DFT results

formula; space group; theory; remark; result
AgZn(SO4)2; C2/m; r2SCAN; has imaginary modes; largest imaginary phonon frequency -88 cm-1
cubic PbMnO3; -; r2SCAN+U; has imaginary modes; largest imaginary phonon frequency -165 cm-1
Sr2ZnIrO6; P-1, #2; r2SCAN; has imaginary modes; "largest imaginary phonon frequency -20 cm-1; max. phonon frequency 765 cm-1"
InCl; Cmcm, #63; r2SCAN+rVV10; has imaginary modes; "largest imaginary phonon frequency -32 cm-1; max. phonon frequency 205 cm-1; highest long-wavelength LO phonon frequency ω_LO 205 cm-1"